DFT results

rVV10 predicts that C38H22 (P21/c) has a unit-cell volume of 1233 Å³ and a number of atoms in the cell of 120.
PET-OMat-S (machine-learned potential) predicts that YScIn2N4 (P2/m) has a unit cell volume of 104.6 Å³ and a number of formula units Z of 1.
PET-OMat-S+D3(BJ) (machine-learned potential) predicts that TaSbMo2O11 (R3m) has a volume of the conventional unit cell (hexagonal axes, 45 atoms) of 701.2 Å³.
DFT (r2SCAN) predicts that ScZr14Ti (Amm2) has a cell volume (Z = 2) of 738.6 Å³.
MS0 gives zirconium diselenide (ZrSe2) (P21/m) a unit cell volume (Z = 2) of 142.8 Å³.
PET-MAD-S 1.6 (machine-learned potential) predicts that Tl2Sn2S3 (C2/m) has a volume of the conventional unit cell (Z = 2) of 383.2 Å³.
DFT (r2SCAN) gives LiRuSb (P4/nmm) a volume of the unit cell of 113.9 Å³, a number of formula units Z of 2 and a volume per atom of 18.99 Å³.
DFT (r2SCAN) gives PrTl (Pm-3m) a unit cell volume (Z = 1) of 60.08 Å³.
HSE06+D3 gives lutetium iodide (LuI3) (P63/m) a volume of the conventional unit cell (Z = 2) of 373.9 Å³.
r²SCAN0 predicts that Ba2SeTe (R-3m) has a cell volume (hexagonal axes) of 478.4 Å³, a number of formula units Z of 3 and a volume per atom of 39.87 Å³.
DFT (r2SCAN) gives ScInN2 (P4/mmm) a cell volume of 48.48 Å³ and a number of formula units Z of 1.
DFT (PBEsol) gives BaCu4As2 (R-3m) a cell volume V (hexagonal axes, 21 atoms) of 363.7 Å³.
PET-MAD-S 1.6+D3(BJ) (machine-learned potential) gives Ba6ZrO8 (Fm-3m) a conventional cell volume (Z = 4) of 1236 Å³.
r²SCAN+rVV10 predicts that silicon diselenide (SiSe2) (Ibam) (remark: doubtful: it relaxed to a cell whose proportions differ from the given one's by over 8%) has a unit cell volume (12 atoms) of 335.6 Å³.
hybrid DFT (HSE06) predicts that Cs4KClI4 (Immm) has a cell volume V of 1082 Å³ and a number of atoms in the cell of 20.
MACE-MPA-0 (machine-learned potential) predicts that Ni6MnO8 (R-3m) has a unit-cell volume (hexagonal axes) of 456.0 Å³, a number of atoms in the cell of 45 and a volume per atom of 10.13 Å³.
r²SCAN+rVV10 gives ZnBeO2 (Pna21) a volume of the unit cell of 143.5 Å³, a number of atoms in the cell of 16 and a volume per atom of 8.970 Å³.
rev-vdW-DF2 gives ordered CdSe0.5Te0.5 (Pmmn) a unit cell volume (8 atoms) of 206.1 Å³ and a volume per atom of 25.76 Å³.
DFT (PBEsol) predicts that ZrNbCN (Pmma) has a unit cell volume of 91.26 Å³ and a number of atoms in the cell of 8.
vdW-DF gives NiAl2 (Fm-3m) a unit cell volume (Z = 4) of 191.6 Å³.
PET-OMAD-S+D3(BJ) (machine-learned potential) gives TaVSe5 (Pm) a unit cell volume of 170.7 Å³ and a number of atoms in the cell of 7.
DFT (r2SCAN) gives SnSiO4 (Cc) a volume of the conventional unit cell of 391.1 Å³, a number of formula units Z of 4 and a volume per atom of 16.30 Å³.
DFT (r2SCAN) gives KNaFeO(PO4) (Ama2) a cell volume of 564.5 Å³ and a number of atoms in the cell of 36.
GFN1-xTB (tight binding) gives Ag2ClBr (P3m1) a unit-cell volume of 355.6 Å³, a number of formula units Z of 3 and a volume per atom of 29.63 Å³.